Compound	Space group	Theory	Result
LaAgIn	#44	DFT (r2SCAN)	interband ε2 (0.5 eV) 33; interband ε2 (0.75 eV) 41; interband ε2 (1 eV) 41; interband ε2 (1.25 eV) 26; interband ε2 (1.5 eV) 26; interband ε2 (2 eV) 19
HfNi2As	P63/mmc	DFT (r2SCAN)	interband ε2 (3 eV) 15; interband ε2 (5 eV) 13
La2MgPt3Al4	#115	DFT (r2SCAN)	interband ε2 (0.5 eV) 89; interband ε2 (0.75 eV) 48; interband ε2 (1 eV) 30; interband ε2 (1.25 eV) 22; interband ε2 (1.5 eV) 22; interband ε2 (2 eV) 13
trinickel tetraselenide (Ni3Se4)	#166	r2SCAN+rVV10	interband ε2 (0.5 eV) 44; interband ε2 (0.75 eV) 61; interband ε2 (1 eV) 46; interband ε2 (1.25 eV) 44; interband ε2 (1.5 eV) 31; interband ε2 (2 eV) 16
YScNi4	#216	DFT (r2SCAN)	interband ε2 (3 eV) 11; interband ε2 (5 eV) 7.8
Ag5Zn4Al	P4/mmm	DFT (r2SCAN)	interband ε2 (0.5 eV) 52; interband ε2 (0.75 eV) 14; interband ε2 (1 eV) 8.2; interband ε2 (1.25 eV) 4.7; interband ε2 (1.5 eV) 5.6; interband ε2 (2 eV) 14
cubic BaPbO3	Pm-3m	DFT (r2SCAN)	interband ε2 (0.5 eV) 0.36; interband ε2 (0.75 eV) 2.2; interband ε2 (1 eV) 2.5; interband ε2 (1.25 eV) 2.2; interband ε2 (1.5 eV) 1.9; interband ε2 (2 eV) 1.9
ScNbAl2	#123	DFT (r2SCAN)	interband ε2 (3 eV) 14; interband ε2 (5 eV) 8.6